Calculated properties

When Al3 Co1 Mo2 (space group P6₃/mmc) is calculated with r2SCAN, the cell volume is 163.9 Å³ and the number of atoms in the cell is 12.